Calculated properties

La2Si2O7 in P1, H_{i} defect | r2SCAN with HSE06 band edges | (1+/1-) level relative to the valence band maximum 4.24 eV | (1+/1-) level's depth below the conduction band minimum 1.92 eV